Calculated properties

r²SCAN+U run on monoclinic hafnium vanadium oxide (HfV₂O₆) (C2/m, no. 12) finished: crystal density = 5.10 g/cm3, decomposition energy (negative if stable) = 57 meV per atom
r²SCAN with HSE06 band edges run on ilmenite magnesium metastannate, vacancy on the magnesium sublattice, in the growth that favours it most finished: formation energy (charge +2, Fermi level at VBM) = 3.42 eV, formation energy (charge -1, Fermi level at VBM) = 6.36 eV, formation energy (charge -2, Fermi level at VBM) = 8.50 eV
r²SCAN+rVV10 with HSE06 band edges run on ZrSe₃ (001)/YAlO₃ (001) heterojunction finished: hole barrier from ZrSe₃ into YAlO₃ = 1.51 eV, electron barrier from YAlO₃ into ZrSe₃ = -4.90 eV
DFT-r2SCAN run on hexagonal GaAgCuMg₃Y₃ (P-6, no. 174) (remark: metallic, and in good metals electrons carry most of the heat) finished: K/G = 2.09, longitudinal acoustic velocity = 4.66 km s⁻¹, transverse sound velocity = 2.52 km s⁻¹, average sound velocity = 2.81 km s⁻¹, ΘD = 297 K, minimal lattice thermal conductivity (k_min) = 0.68 W/(m·K)